Computed values

Ho2MgGe2 (P4/mbm) by r2SCAN => Drude plasma frequency 2.71 eV, rms Fermi velocity ⟨v_F²⟩^(1/2) 5.05 ×10⁵ m/s, ρλ 35.1 ×10⁻¹⁶ Ω m², minimum plasma frequency 2.37 eV, maximum plasma energy ħω_p 3.29 eV, ρ × λ (best axis) 23.6 ×10⁻¹⁶ Ω m²
Ti6O (Cmmm) by r2SCAN => Drude plasma frequency 3.06 eV, rms Fermi velocity ⟨v_F²⟩^(1/2) 2.78 ×10⁵ m/s, ρλ 15.5 ×10⁻¹⁶ Ω m², minimum plasma frequency 1.82 eV, maximum plasma energy ħω_p 3.75 eV, ρ × λ (best axis) 11.0 ×10⁻¹⁶ Ω m²
BaRh4Si4 (I4/m) by r2SCAN => Drude plasma frequency 3.26 eV, rms Fermi velocity ⟨v_F²⟩^(1/2) 4.34 ×10⁵ m/s, ρλ 21.7 ×10⁻¹⁶ Ω m², minimum plasma frequency 2.63 eV, maximum plasma energy ħω_p 4.25 eV, ρ × λ (best axis) 14.2 ×10⁻¹⁶ Ω m²
CaNi2Al9 (P6/mmm) by r2SCAN => Drude plasma frequency 4.36 eV, rms Fermi velocity ⟨v_F²⟩^(1/2) 6.32 ×10⁵ m/s, ρλ 17.7 ×10⁻¹⁶ Ω m², minimum plasma frequency 4.02 eV, maximum plasma energy ħω_p 4.98 eV, ρ × λ (best axis) 14.6 ×10⁻¹⁶ Ω m²
Hf2NbMn (P4/mmm) by r2SCAN => Drude plasma frequency 4.35 eV, rms Fermi velocity ⟨v_F²⟩^(1/2) 3.52 ×10⁵ m/s, ρλ 9.64 ×10⁻¹⁶ Ω m², minimum plasma frequency 2.43 eV, maximum plasma energy ħω_p 5.04 eV, ρ × λ (best axis) 7.30 ×10⁻¹⁶ Ω m²
Rh2AgZn3 (P4/mmm) by r2SCAN => Drude plasma frequency 5.36 eV, rms Fermi velocity ⟨v_F²⟩^(1/2) 8.18 ×10⁵ m/s, ρλ 14.5 ×10⁻¹⁶ Ω m², minimum plasma frequency 4.61 eV, maximum plasma energy ħω_p 5.69 eV, ρ × λ (best axis) 12.4 ×10⁻¹⁶ Ω m²
Sc3CrB7 (Cmcm) by r2SCAN => Drude plasma frequency 2.12 eV, rms Fermi velocity ⟨v_F²⟩^(1/2) 3.09 ×10⁵ m/s, ρλ 36.9 ×10⁻¹⁶ Ω m², minimum plasma frequency 1.05 eV, maximum plasma energy ħω_p 3.36 eV, ρ × λ (best axis) 15.7 ×10⁻¹⁶ Ω m²
Nb2Mn3Co (P63/mmc) by r2SCAN => Drude plasma frequency 2.04 eV, rms Fermi velocity ⟨v_F²⟩^(1/2) 1.72 ×10⁵ m/s, ρλ 22.6 ×10⁻¹⁶ Ω m², minimum plasma frequency 1.86 eV, maximum plasma energy ħω_p 2.36 eV, ρ × λ (best axis) 19.3 ×10⁻¹⁶ Ω m²
PdGeAs4 (P21/c) by r2SCAN => Drude plasma frequency 2.77 eV, rms Fermi velocity ⟨v_F²⟩^(1/2) 5.49 ×10⁵ m/s, ρλ 39.9 ×10⁻¹⁶ Ω m², minimum plasma frequency 2.22 eV, maximum plasma energy ħω_p 3.38 eV, ρ × λ (best axis) 28.6 ×10⁻¹⁶ Ω m²
Sr2Co2Ge2N (C2/m) by r2SCAN => Drude plasma frequency 1.81 eV, rms Fermi velocity ⟨v_F²⟩^(1/2) 2.14 ×10⁵ m/s, ρλ 37.4 ×10⁻¹⁶ Ω m², minimum plasma frequency 1.25 eV, maximum plasma energy ħω_p 2.23 eV, ρ × λ (best axis) 24.4 ×10⁻¹⁶ Ω m²
YPd2CuAl4 (R-3m) by r2SCAN => Drude plasma frequency 5.24 eV, rms Fermi velocity ⟨v_F²⟩^(1/2) 7.31 ×10⁵ m/s, ρλ 13.8 ×10⁻¹⁶ Ω m², minimum plasma frequency 3.29 eV, maximum plasma energy ħω_p 5.99 eV, ρ × λ (best axis) 10.9 ×10⁻¹⁶ Ω m²
BaSc2Sn2O (P4/mmm) by r2SCAN => Drude plasma frequency 2.70 eV, rms Fermi velocity ⟨v_F²⟩^(1/2) 4.42 ×10⁵ m/s, ρλ 34.4 ×10⁻¹⁶ Ω m², minimum plasma frequency 2.08 eV, maximum plasma energy ħω_p 3.63 eV, ρ × λ (best axis) 20.7 ×10⁻¹⁶ Ω m²
Ti2NiSi2 (C2/m) by r2SCAN => Drude plasma frequency 2.35 eV, rms Fermi velocity ⟨v_F²⟩^(1/2) 2.04 ×10⁵ m/s, ρλ 20.4 ×10⁻¹⁶ Ω m², minimum plasma frequency 2.13 eV, maximum plasma energy ħω_p 2.62 eV, ρ × λ (best axis) 17.4 ×10⁻¹⁶ Ω m²
CrPd4Cu (P4/mmm) by r2SCAN => Drude plasma frequency 4.10 eV, rms Fermi velocity ⟨v_F²⟩^(1/2) 4.12 ×10⁵ m/s, ρλ 14.0 ×10⁻¹⁶ Ω m², minimum plasma frequency 2.92 eV, maximum plasma energy ħω_p 4.58 eV, ρ × λ (best axis) 11.7 ×10⁻¹⁶ Ω m²
Ca3Pd2Ge3 (Cmcm) by r2SCAN => Drude plasma frequency 3.35 eV, rms Fermi velocity ⟨v_F²⟩^(1/2) 3.82 ×10⁵ m/s, ρλ 19.0 ×10⁻¹⁶ Ω m², minimum plasma frequency 2.51 eV, maximum plasma energy ħω_p 4.43 eV, ρ × λ (best axis) 11.5 ×10⁻¹⁶ Ω m²
pyrochlore Eu2Ir2O7 by r2SCAN => Drude plasma frequency 1.20 eV, rms Fermi velocity ⟨v_F²⟩^(1/2) 0.72 ×10⁵ m/s, ρλ 41.1 ×10⁻¹⁶ Ω m², current spin polarisation P -53 %
CeNiGe2 (Cmcm) by r2SCAN => Drude plasma frequency 2.90 eV, rms Fermi velocity ⟨v_F²⟩^(1/2) 2.91 ×10⁵ m/s, ρλ 19.0 ×10⁻¹⁶ Ω m², minimum plasma frequency 2.74 eV, maximum plasma energy ħω_p 3.00 eV, ρ × λ (best axis) 17.8 ×10⁻¹⁶ Ω m²
NbVMn (Imma) by r2SCAN => Drude plasma frequency 2.48 eV, rms Fermi velocity ⟨v_F²⟩^(1/2) 2.45 ×10⁵ m/s, ρλ 20.7 ×10⁻¹⁶ Ω m², minimum plasma frequency 2.20 eV, maximum plasma energy ħω_p 2.66 eV, ρ × λ (best axis) 18.6 ×10⁻¹⁶ Ω m²
U2Mn2C3 (C2/m) by r2SCAN => Drude plasma frequency 1.53 eV, rms Fermi velocity ⟨v_F²⟩^(1/2) 1.34 ×10⁵ m/s, ρλ 30.6 ×10⁻¹⁶ Ω m², minimum plasma frequency 0.96 eV, maximum plasma energy ħω_p 2.10 eV, ρ × λ (best axis) 18.2 ×10⁻¹⁶ Ω m²
Ca6Bi2P (P21/c) by r2SCAN+rVV10 => Drude plasma frequency 0.35 eV, rms Fermi velocity ⟨v_F²⟩^(1/2) 1.31 ×10⁵ m/s, ρλ 566 ×10⁻¹⁶ Ω m², minimum plasma frequency 0.31 eV, maximum plasma energy ħω_p 0.38 eV, ρ × λ (best axis) 499 ×10⁻¹⁶ Ω m²
CaAgAu2Ga (I-4m2) by r2SCAN => Drude plasma frequency 5.61 eV, rms Fermi velocity ⟨v_F²⟩^(1/2) 8.49 ×10⁵ m/s, ρλ 13.9 ×10⁻¹⁶ Ω m², minimum plasma frequency 5.57 eV, maximum plasma energy ħω_p 5.67 eV, ρ × λ (best axis) 13.5 ×10⁻¹⁶ Ω m²
ordered LaGa2.5Al1.5 (Ibam) by r2SCAN => Drude plasma frequency 3.73 eV, rms Fermi velocity ⟨v_F²⟩^(1/2) 5.74 ×10⁵ m/s, ρλ 22.3 ×10⁻¹⁶ Ω m², minimum plasma frequency 2.90 eV, maximum plasma energy ħω_p 4.31 eV, ρ × λ (best axis) 17.4 ×10⁻¹⁶ Ω m²
Y5In2As (I4/mcm) by r2SCAN => Drude plasma frequency 1.77 eV, rms Fermi velocity ⟨v_F²⟩^(1/2) 2.34 ×10⁵ m/s, ρλ 40.3 ×10⁻¹⁶ Ω m², minimum plasma frequency 1.74 eV, maximum plasma energy ħω_p 1.78 eV, ρ × λ (best axis) 39.6 ×10⁻¹⁶ Ω m²
CaSn2Te4 (Cmcm) by r2SCAN+rVV10 => Drude plasma frequency 0.72 eV, rms Fermi velocity ⟨v_F²⟩^(1/2) 3.01 ×10⁵ m/s, ρλ 336 ×10⁻¹⁶ Ω m², minimum plasma frequency 0.46 eV, maximum plasma energy ħω_p 1.05 eV, ρ × λ (best axis) 161 ×10⁻¹⁶ Ω m²